DFT results

We ran AMSET without the carriers' screening of phonons (r²SCAN's bands fitted to HSE06's, with spin-orbit coupling) on SrCaPbSe3 (I4mm) (temperature: 600, bands: hse06, carriers: electrons, doping: 19) and found that its AMSET thermopower at n = 10¹⁹ cm⁻³ and T = 600 K is -311 μV/K, its n-type PF_max at 600 K calculated with AMSET is 8.9 μW/(cm K²), its AMSET power factor at 600 K and optimal electron doping along the most favourable axis is 13.3 μW/(cm K²), its n-type power factor anisotropy at 600 K (AMSET, best-axis peak over worst-axis value at the same doping) is 793.8 and its zT_max (n-type, 600 K, assumed κ$_{lat}$) is 0.43.